First-principles data

r2SCAN predicts that Y4N2Se2S in C2/m has a unit cell volume (Z = 2) of 400.7 Å³. LDA gives SnSSe in P6$_{3}$mc, #186 a unit cell volume (Z = 2) of 132.8 Å³. r2SCAN gives Rb$_{3}$Mo$_{2}$Cl$_{9}$ (rubidium molybdenum chloride) in R3m, #160 a unit cell volume (hexagonal axes) of 1195 Å³ and a number of formula units Z of 3. PET-OMat-S (machine-learned potential) gives the Rh-Cu-Al compound Rh$_{2}$CuAl$_{3}$ in Cmmm, #65 a unit cell volume of 162.0 Å³ and a number of atoms in the cell of 12. rVV10 predicts that ZnTeMoO6 in P21212 has a unit cell volume (18 atoms) of 242.7 Å³. r2SCAN predicts that MnAs$_{2}$ (manganese arsenide) in Pnnm, #58 has a unit cell volume of 111.1 Å³ and a number of atoms in the cell of 6. PBEsol predicts that V2Cu3Zn in P4/mmm has a unit cell volume (6 atoms) of 72.96 Å³. r2SCAN gives Ni$_{7}$AlSi$_{2}$ (nickel aluminum silicide) in I4/mmm, #139 a unit cell volume of 233.0 Å³ and a number of atoms in the cell of 20. r2SCAN+U+rVV10 predicts that LiMnBr$_{3}$ (lithium manganese bromide) in P2$_{1}$/m, #11 has a unit cell volume (10 atoms) of 251.1 Å³. vdW-DF3-opt2 predicts that ordered Cd$_{0.5}$Hg$_{0.5}$Se in I$\bar{4}$2d, #122 has a unit cell volume (16 atoms) of 471.4 Å³ and a volume per atom of 29.46 Å³. r2SCAN+rVV10 gives Rh$_{2}$SnSb$_{2}$ (rhodium tin antimonide) in P6$_{3}$/mmc, #194 a unit cell volume of 205.2 Å³ and a number of formula units Z of 2. LDA gives CsTaO3 in R-3 (remark: doubtful: it relaxed to a cell whose proportions differ from the given one's by over 8%) a unit cell volume (hexagonal axes) of 501.9 Å³ and a number of atoms in the cell of 30. RPBE gives lacunar spinel Nb$_{4}$GaS$_{8}$ a unit cell volume (52 atoms) of 1052 Å³. GFN1-xTB (tight binding) predicts that TiSe$_{2}$ (titanium selenide) in R3m, #160 (remark: doubtful: it relaxed to a cell whose proportions differ from the given one's by over 8%) has a unit cell volume (hexagonal axes) of 172.8 Å³ and a number of formula units Z of 3. r2SCAN predicts that MgTa3N4 in P-3m1 has a unit cell volume (8 atoms) of 83.52 Å³. N12 gives AgCuIn2Te3S in Cm a unit cell volume (Z = 2) of 464.4 Å³.